DFT results

GaMg<sub>2</sub>NaTe<sub>4</sub> in I-4, #82 / HSE06 / calculated direct band gap: 2.24 eV / calculated band gap with SOC: 1.97 eV
ZrSc<sub>3</sub> in Pm-3m, #221 / r2SCAN / frequency of the lowest Γ-point optical mode (negative values denote imaginary frequencies): 136.5 1/cm
In<sub>2</sub>ZnGeN<sub>4</sub> (110) surface in Pmn2<sub>1</sub>, #31 / learned potential, on a structure that it relaxed and DFT didn't / oxygen adsorption energy predicted by a machine-learning interatomic potential on a structure optimised by the potential rather than by DFT: 2.15 eV / sulfur adsorption energy predicted by a machine-learning interatomic potential on a structure optimised by the potential rather than by DFT: -0.79 eV / adsorption energy of O relative to that of S from a machine-learned potential, on a structure relaxed with that potential rather than DFT: 2.94 eV
CH<sub>8</sub>N<sub>4</sub>O<sub>4</sub>Te in P-1, #2, +2% (100) biaxial strain / r²SCAN+D3(BJ) / atomic volume: 9 Å3/atom
LaNaTe<sub>2</sub> in R-3m, #166 / PBEsol / static dielectric constant κ: 15
TlInCl<sub>6</sub> in R-3, #148 / HSE06 (remark: doubtful: it includes the strain energy of another functional's geometry) / formation energy: -0.9 eV atom⁻¹
Ni<sub>3</sub>MgF<sub>8</sub> in R-3m, #166, two-dimensional (2D) nanosheet, number of layers: 1 / r²SCAN+rVV10 / cleavage energy: 0.3 J m-2
Pb2Zn2SeTe3 in P3m1 / mTASK / calculated VBM–CBM gap: 1.8 eV
BeRbAsO<sub>4</sub> in Pna2<sub>1</sub>, #33 / r2SCAN / E above hull: 0.0 meV atom⁻¹ / cohesive energy (E<sub>coh</sub>): 4.78 eV atom⁻¹ / mass density: 3.84 g cm⁻³
a-(HfO<sub>2</sub>)<sub>0.83</sub>(PbO)<sub>0.12</sub>(SiO<sub>2</sub>)<sub>0.05</sub> / r²SCAN+rVV10 (remark: a learned potential made the glass; this method failed its lab check; its conductivities tend to be low) / harmonic Allen-Feldman heat conductivity at 300 K: 0.721 W/(m K) / thermal diffusivity κ/(ρc) at 300 K: 0.302 mm²/s
CuSmO<sub>3</sub> in Pnma, #62 / r²SCAN+U with independent particles and r²SCAN+U's gap, at long wavelengths / independent-particle birefringence Δn in the long-wavelength limit: 0.575 / n(0) (IPA): 3.10
Ti4Zn2O in Fd-3m / r2SCAN / abs(C<sub>Q</sub>) for O: 0.080 MHz / highest pure quadrupole resonance frequency of oxygen: 0.024 MHz
GaPt<sub>2</sub>La in P6<sub>3</sub>/mmc, #194 / vdW-DF-C09 / calculated VBM–CBM gap: 0.0 eV
V<sub>2</sub>IrS<sub>4</sub> in C2/m, #12 / r2SCAN / electric field gradient (EFG) V<sub>zz</sub> at vanadium nuclei: 2.72 ×10²¹ V/m² / asymmetry parameter of the electric field gradient at V: 0.40 / abs(C<sub>Q</sub>) for V: 3.42 MHz / highest pure quadrupole resonance frequency of vanadium: 0.721 MHz
Na2RaSi2O6 in P21 / r2SCAN / electric field gradient (EFG) V<sub>zz</sub> at radium nuclei: 21.2 ×10²¹ V/m² / asymmetry parameter of the electric field gradient at Ra: 0.38
PdBr in R-3m, #166 / r²SCAN+rVV10 / calculated VBM–CBM gap: 0.0 eV
PtMn<sub>7</sub>N<sub>2</sub> in P4/mmm, #123 / r2SCAN / calculated VBM–CBM gap: 0.0 eV
Ni<sub>2</sub>BaSi<sub>2</sub> in I4/mmm, #139 / r2SCAN / density of states at the Fermi level: 0.47 per eV per atom
VBa<sub>2</sub>N<sub>3</sub> in Cmce, #64, positive charge carriers (holes) / r²SCAN + spin-orbit coupling / 300 K Seebeck coefficient when doped to 1e+18 carriers per cubic centimeter: 562 μV K⁻¹ / 300 K Seebeck coefficient when doped to 1e+19 carriers per cubic centimeter: 366 μV K⁻¹ / 300 K Seebeck coefficient when doped to 1e+20 carriers per cubic centimeter: 182 μV K⁻¹ / 300 K Seebeck coefficient when doped to 1e+21 carriers per cubic centimeter: 84 μV K⁻¹
t-elemental selenium (10-10) surface, top layer Se, then Se and Se, from the bulk band edges / HSE06 / E<sub>vac</sub> − E<sub>CBM</sub>: 3.9 eV [measured: Se (P3121): surface electron affinity = 3.7 eV]
ThMn2Ga2 in I4/mmm / r2SCAN / atomic volume: 19 Å3/atom
Ce2Re3Si5 in P4/mnc / r2SCAN / closest Re–Si contact distance: 2.48 Å / closest Ce–Si contact distance: 2.90 Å
sodium indate (10-11) surface in R-3m, #166, top layer half a layer of Na, then O, from the bulk band edges / r2SCAN / surface ionization potential: 5.2 eV
PdRbCs<sub>2</sub>F<sub>6</sub> in I4/mmm, #139 / r²SCAN shifted to the HSE06 gap / optical absorption edge at 1 μm⁻¹ (direct transitions only): 3.45 eV / calculated excess of the optical onset over the energy gap: 0.52 eV / optical absorption edge at 10 μm⁻¹ (direct transitions only): 3.49 eV / direct contribution to the absorption coefficient at 589 nm: 0.00 per μm / ideal solar cell efficiency for a 0.5 μm thick absorber with direct absorption only: 0.7 %